{"compound": "RhF₃", "space_group": "Cmc2₁", "method": "r2SCAN shifted to the HSE06 gap", "refractive index at long wavelengths": 2.09, "electronic permittivity": 4.36, "refractive index at 589 nm": 2.28, "birefringence at long wavelengths": 0.025, "birefringence at 589 nm": 0.030, "Abbe number": 5.7}
{"compound": "Li₂YPO", "space_group": "P4/mmm", "method": "r2SCAN shifted to the HSE06 gap", "refractive index at long wavelengths": 3.52, "electronic permittivity": 12.4, "refractive index at 589 nm": 2.63, "birefringence at long wavelengths": 1.540, "birefringence at 589 nm": 0.076, "onset of direct absorption at 1 per μm [eV]": 0.57}
{"compound": "ordered Ba₀.₅Sr₀.₅BrF", "space_group": "P4mm", "method": "r2SCAN shifted to the HSE06 gap", "refractive index at long wavelengths": 1.76, "electronic permittivity": 3.09, "refractive index at 589 nm": 1.78, "birefringence at long wavelengths": 0.019, "birefringence at 589 nm": 0.021, "Abbe number": 44}
{"compound": "KLiTl2Cl8", "space_group": "I-4", "method": "r2SCAN+rVV10 shifted to the HSE06 gap", "refractive index at long wavelengths": 1.87, "electronic permittivity": 3.49, "refractive index at 589 nm": 1.94, "birefringence at long wavelengths": 0.059, "birefringence at 589 nm": 0.067, "Abbe number": 15}
{"compound": "Li₅SbSe₄", "space_group": "Immm", "method": "r2SCAN shifted to the HSE06 gap", "refractive index at long wavelengths": 2.74, "electronic permittivity": 7.50, "refractive index at 589 nm": 3.14, "birefringence at long wavelengths": 0.128, "birefringence at 589 nm": 0.228, "onset of direct absorption at 1 per μm [eV]": 1.90}
{"compound": "Ce₅C₂Cl₉", "space_group": "P1̄", "method": "r2SCAN+U shifted to the HSE06 gap", "refractive index at long wavelengths": 2.19, "electronic permittivity": 4.81, "refractive index at 589 nm": 2.40, "birefringence at long wavelengths": 0.186, "birefringence at 589 nm": 0.325, "onset of direct absorption at 1 per μm [eV]": 2.44}
{"compound": "GdZnPO", "space_group": "R3̄m", "method": "r2SCAN shifted to the HSE06 gap", "refractive index at long wavelengths": 2.77, "electronic permittivity": 7.65, "refractive index at 589 nm": 3.01, "birefringence at long wavelengths": 0.040, "birefringence at 589 nm": 0.043, "onset of direct absorption at 1 per μm [eV]": 2.63}
{"compound": "Rb₃InO₃", "space_group": "C2/m", "method": "r2SCAN shifted to the HSE06 gap", "refractive index at long wavelengths": 1.73, "electronic permittivity": 3.01, "refractive index at 589 nm": 1.78, "birefringence at long wavelengths": 0.055, "birefringence at 589 nm": 0.065, "Abbe number": 21}
{"compound": "C₁₃H₁₆N₄O₄S", "space_group": "P1̄", "method": "r2SCAN+rVV10 shifted to the HSE06 gap", "refractive index at long wavelengths": 1.79, "electronic permittivity": 3.20, "refractive index at 589 nm": 1.85, "birefringence at long wavelengths": 0.257, "birefringence at 589 nm": 0.307, "onset of direct absorption at 1 per μm [eV]": 2.75}
{"compound": "CsPbPdF₆", "space_group": "Imma", "method": "r2SCAN shifted to the HSE06 gap", "refractive index at long wavelengths": 1.75, "electronic permittivity": 3.05, "refractive index at 589 nm": 1.83, "birefringence at long wavelengths": 0.161, "birefringence at 589 nm": 0.308, "Abbe number": 8.1}
{"compound": "C₈H₁₈N₂S", "space_group": "P1̄", "method": "r2SCAN+rVV10 shifted to the HSE06 gap", "refractive index at long wavelengths": 1.67, "electronic permittivity": 2.77, "refractive index at 589 nm": 1.70, "birefringence at long wavelengths": 0.246, "birefringence at 589 nm": 0.301, "Abbe number": 23}
{"compound": "CuGaI₃Br", "space_group": "P1", "method": "r2SCAN+rVV10 shifted to the HSE06 gap", "refractive index at long wavelengths": 2.13, "electronic permittivity": 4.54, "refractive index at 589 nm": 2.24, "birefringence at long wavelengths": 0.066, "birefringence at 589 nm": 0.092, "Abbe number": 12}
{"compound": "ordered Mg₀.₇₅Cd₀.₂₅CO₃", "space_group": "R32", "method": "r2SCAN shifted to the HSE06 gap", "refractive index at long wavelengths": 1.66, "electronic permittivity": 2.76, "refractive index at 589 nm": 1.68, "birefringence at long wavelengths": 0.186, "birefringence at 589 nm": 0.195, "Abbe number": 63}
{"compound": "Rb₃(B₁₂H₁₂)I", "space_group": "R3̄m", "method": "r2SCAN shifted to the HSE06 gap", "refractive index at long wavelengths": 1.77, "electronic permittivity": 3.14, "refractive index at 589 nm": 1.80, "birefringence at long wavelengths": 0.007, "birefringence at 589 nm": 0.008, "Abbe number": 39}
{"compound": "Sr₂CaPbBr₈", "space_group": "P2/m", "method": "r2SCAN shifted to the HSE06 gap + SOC", "refractive index at long wavelengths": 1.86, "electronic permittivity": 3.47, "refractive index at 589 nm": 1.92, "birefringence at long wavelengths": 0.058, "birefringence at 589 nm": 0.067, "Abbe number": 19}
{"compound": "Na₃PtGa₃O₈", "space_group": "R3̄m", "method": "r2SCAN shifted to the HSE06 gap", "refractive index at long wavelengths": 1.90, "electronic permittivity": 3.62, "refractive index at 589 nm": 1.94, "birefringence at long wavelengths": 0.148, "birefringence at 589 nm": 0.162, "Abbe number": 36}